DFT results

Crystal, Space group, Functional, Remark, Result
Ba5P2O2, No. 69, r²SCAN+rVV10, -, distance to the convex hull 30 meV per atom; cohesive energy (E_coh) 4.60 eV/atom; density 4.65 g cm⁻³
LiPr2AgO2Se2, No. 115, r2SCAN, 4f levels left out, distance to the convex hull 4 meV per atom; density 6.31 g cm⁻³
La4N2Se3, No. 12, r²SCAN+rVV10, -, distance to the convex hull 20 meV per atom; cohesive energy (E_coh) 5.99 eV/atom; density 5.96 g cm⁻³
RbLiHfS3, No. 63, r2SCAN, -, distance to the convex hull 6 meV per atom; cohesive energy (E_coh) 4.66 eV/atom; density 4.45 g cm⁻³; ΔH_f (incl. SOC) -1.728 eV/atom